DFT-r2SCAN run on tetragonal YFePdSi₂ (I4̄m2, No. 119) finished: E_hull = 26 meV atom⁻¹, energy of cohesion = 5.20 eV per atom, total DOS at the Fermi energy = 0.63 per eV per atom, band-structure Sommerfeld coefficient γ_band = 7.45 mJ/(mol K²), volumetric mass density = 6.25 g/cm^3
DFT-r2SCAN run on orthorhombic ZnTeO₃ (Pbca, No. 61) finished: heat capacity Cv at 50 K = 23.5 J/(mol K), heat capacity Cv at 100 K = 50.5 J/(mol K), heat capacity Cv at 200 K = 82.0 J/(mol K), heat capacity Cv at 298 K = 98.5 J/(mol K), heat capacity Cv at 600 K = 116.5 J/(mol K), heat capacity Cv at 1000 K = 121.5 J/(mol K)
r²SCAN+U run on tetragonal ScZrMoO₆ (P4₂nm, No. 102) finished: phonon entropy at 50 K = 8.1 J/(mol K), phonon entropy at 100 K = 35.1 J/(mol K), phonon entropy at 200 K = 103.5 J/(mol K), phonon entropy at 298 K = 164.7 J/(mol K), phonon entropy at 600 K = 299.7 J/(mol K), phonon entropy at 1000 K = 408.6 J/(mol K)
r²SCAN+rVV10 run on amorphous Hf44Si35Al21 oxide (remark: a learned potential made the glass) finished: lattice vibrational entropy at 300 K = 2.02 k_B per atom, ZPVE = 85.1 meV atom⁻¹
DFT-r2SCAN run on tetragonal Zr₅TaSi₄ (P4/m, No. 83) finished: heat capacity Cv at 50 K = 38 J/(mol K), heat capacity Cv at 100 K = 117 J/(mol K), heat capacity Cv at 200 K = 196 J/(mol K), heat capacity Cv at 298 K = 222 J/(mol K), heat capacity Cv at 600 K = 242 J/(mol K), heat capacity Cv at 1000 K = 247 J/(mol K)
DFT-r2SCAN run on tetragonal La₅Cu₂Zn (I4/mcm, No. 140) finished: E_hull = 33 meV atom⁻¹, energy of cohesion = 3.76 eV per atom, total DOS at the Fermi energy = 0.96 per eV per atom, band-structure Sommerfeld coefficient γ_band = 18.16 mJ/(mol K²), volumetric mass density = 6.63 g/cm^3
DFT-r2SCAN run on tetragonal Sr₂InGe₂ (P4/mbm, No. 127) finished: E_hull = 56 meV atom⁻¹, energy of cohesion = 3.34 eV per atom, total DOS at the Fermi energy = 0.42 per eV per atom, band-structure Sommerfeld coefficient γ_band = 5.00 mJ/(mol K²), volumetric mass density = 5.29 g/cm^3
DFT-r2SCAN run on monoclinic Y₂Mg₃Au₂ (C2/m, No. 12) finished: E_hull = 22 meV atom⁻¹, energy of cohesion = 3.50 eV per atom, total DOS at the Fermi energy = 0.49 per eV per atom, band-structure Sommerfeld coefficient γ_band = 8.05 mJ/(mol K²), volumetric mass density = 6.74 g/cm^3, formation enthalpy with spin-orbit coupling = -0.635 eV per atom